compound, symmetry, method, result
Ga(NO2)(NO3)4, I-4, r2SCAN+rVV10, average Bader volume per Ga atom 8.2 Å³; average Bader volume per N atom 5.7 Å³; average Bader volume per O atom 14.5 Å³
monoclinic AmAl2Br8, P2/c, r2SCAN+rVV10, average Bader volume per Al atom 5.3 Å³; average Bader volume per Am atom 24.0 Å³; average Bader volume per Br atom 38.8 Å³
BaAgScTe3, Cmcm, r2SCAN+rVV10, average Bader volume per Ag atom 21.2 Å³; average Bader volume per Ba atom 27.9 Å³; average Bader volume per Sc atom 12.4 Å³; average Bader volume per Te atom 40.1 Å³
orthorhombic In9Au4Y11, Cmmm, r²SCAN, average Bader volume per Y atom 17.4 Å³; average Bader volume per Au atom 29.7 Å³; average Bader volume per In atom 32.7 Å³
alpha-ThSiO4, -, r²SCAN, average Bader volume per Th atom 16.8 Å³; average Bader volume per Si atom 2.9 Å³; average Bader volume per O atom 15.3 Å³
orthorhombic TaLiRb2Te4, Fddd, r2SCAN+rVV10, average Bader volume per Rb atom 31.7 Å³; average Bader volume per Li atom 3.8 Å³; average Bader volume per Ta atom 19.0 Å³; average Bader volume per Te atom 54.1 Å³